Task: estimate the derived from the RPA on formation and cohesion (on r2SCAN's orbitals) result for O$_{9}$Sr$_{2}$Ta$_{5}$ (#123).
Answer: RPA-calculated energy of formation per atom of oxygen -4.90 eV